DFT results

At the r2SCAN+rVV10 level, InSbF4 (space group P21/c) shows an average volume per atom of 17.5 Å³/atom.
According to r2SCAN+rVV10, the (021) surface of Bi7RhBr8 (space group P21/c) has a γ$_{surf}$ of 0.17 J m-2.
According to r2SCAN with HSE06 band edges, Sr on InGaAs2(001) (remark: this method failed a lab check: a barrier's change between two contacts on one III–V crystal; this method failed a lab check: a barrier's change between two nitrides or other such compounds on Si or Ge) has an electron barrier height of -0.67 eV and a hole barrier height of 1.19 eV.
At the r2SCAN+rVV10 level, the 121Sb Mössbauer spectrum of As1 La3 Sb1 (space group Pnma, orthorhombic) shows a Sb isomer shift relative to InSb of 1.33 mm/s, a nuclear quadrupole coupling constant of antimony of -1.93 mm/s, a main component V$_{zz}$ of the EFG tensor at Sb of 4.40 ×10²¹ V/m² and an antimony electric field gradient (EFG) asymmetry parameter of 0.49.